Calculated properties

formula; space group; case; theory; remark; result
α-quartz SiO2; P3221; C on O's site next to P on Si's site; PBE0; C_O–P_Si(-1) is lower with its parts further apart; binding energy (positive if they attract) (C_O(-2) + P_Si(+1) → C_O–P_Si(-1)) 3.10 eV
trigonal Ga₃Cu₂; P3̄m1; uniaxial strain ε = +2.25% along [0001]; PET-OMAD-S (machine-learned potential); without LO-TO splitting; top optical phonon 204 cm⁻¹
kutnahorite (MnCaC₂O₆); -; -; PBEsol+SOC; -; "largest spin moment on one atom 4.490 μB; largest orbital moment on one atom, in size 0.000 μB"
As₃₄Ga₂₇Se₃₉ glass; -; -; r²SCAN with HSE06's shift; a learned potential made the glass; refractive index at 1550 nm 3.038
orthorhombic Al₃NiAu₂Ti₂Hf; Amm2; -; PBEsol; without LO-TO splitting; top optical phonon 370 cm⁻¹
monoclinic HoNa₂IO₆; P2₁/c; -; r2SCAN; -; "nearest neighbours (I–O) 1.87 Å; nearest neighbours (Ho–O) 2.21 Å; nearest neighbours (Na–O) 2.37 Å"
tetragonal Cu₂Bi₂YO₄S₂; I4/mmm; -; r²SCAN+rVV10; -; "elastic constant (C11) 174 GPa; elastic constant (C12) 88.8 GPa; elastic constant (C13) 41.6 GPa; elastic constant (C33) 101 GPa; elastic constant (C44) 34.7 GPa; elastic constant (C66) 75.4 GPa"
ZnAl2O4; Cmcm; -; rigid-ion Morse (force field); -; lowest optical phonon at the zone centre (negative if imaginary) 91.81 cm⁻¹
rhombohedral AlSiS; R3̄m; -; PET-OMAD-S+D3(BJ) (machine-learned potential); -; volume 20.3 Å³ per atom
orthorhombic ordered Mo₀.₂₅W₀.₇₅Te₂; Imm2; +2% biaxial strain parallel to (010), zero out-of-plane strain; r²SCAN+rVV10; -; mean in-plane stress, positive in tension 3.040 GPa
FeRh4Si2; R-3m; -; r2SCAN; -; "elastic constant (C11) 357 GPa; elastic constant (C12) 162 GPa; elastic constant (C13) 168 GPa; elastic constant (C33) 330 GPa; elastic constant (C44) 101 GPa; elastic constant (C14) 17.9 GPa"
triclinic SrCuO₄; P1̄; -; HSE06; -; "electronic permittivity 4.30; refractive index 2.07; birefringence 0.611; reflectance below the gap 0.122; electronic polarisability 9.93 Å³ per formula unit"
triclinic CoMg₄O₅; P1̄; -; r²SCAN+U; -; "Neel temperature 3.8 K; mean field temperature 28 K; Curie Weiss temperature 22 K; magnon bandwidth 9.4 meV; fastest magnon speed 0.40 km/s; slowest magnon speed 0.14 km/s"
tetragonal Al₃AuLa₄; P4/mmm; -; r2SCAN; -; "electrons per atom (filled shells, Al 3p) 1.9; band centre from the Fermi level (filled shells, Al 3p) -1.39 eV"
monoclinic ScY₇O₁₂(110) surface; C2/c; YO₂ termination above Sc₂O₂, from the bulk band edges; r2SCAN; -; surface ionization energy 5.66 eV
monoclinic PuLiRbO₃; P2₁/m; -; HSE06; -; calculated least direct gap 2.88 eV
orthorhombic InKS₃; Cmc2₁; -; PBE0-1/3; -; calculated smallest direct gap 2.196 eV
monoclinic Au₈Cu₂Pd₃; P2/m; -; r2SCAN; -; "absorption of a small sphere in water (400 to 700 nm) 22 μm²/μm³; absorption of a small sphere in water (700 to 1350 nm) 4.7 μm²/μm³"
orthorhombic magnesium silicon nitride; -; Si monovacancy; r²SCAN with HSE06 band edges; -; "unpaired electrons (charge -3) 1; unpaired electrons (charge -4) 0.00"
cubic BiIrS; P2₁3; -; r2SCAN; -; "lowest optical phonon at the zone centre (negative if imaginary) 85.16 cm⁻¹; mean lattice thermal conductivity at 300 K 15.54 W/(m K); mean lattice thermal conductivity at 300 K with a single isotope of each element 15.63 W/(m K)"
orthorhombic distrontium stannate (Sr₂SnO₄); Cmce; -; HSE06+BSE; -; "binding energy of the lowest direct exciton 0.596 eV; refractive index at 589 nm with excitons 1.973"
hexagonal Rh₂Se₃O₉; P6₃/m; 600 K; r2SCAN; -; "frequency below which heat is carried in 100 nm grains (50%) 47 cm-1; frequency below which heat is carried in 100 nm grains (90%) 141 cm-1"
monoclinic Si₂NCl₅; P2₁/c; -; r²SCAN+rVV10; -; "shear modulus 4.5 GPa; Young's modulus 11.6 GPa; Poisson ratio 0.29; density 2.01 g/cm³; hydrostatic bulk modulus 8.9 GPa; universal anisotropy index 1.9"
orthorhombic NiTlCsSe₂; Imm2; -; r²SCAN-L; -; calculated band gap 0.36 eV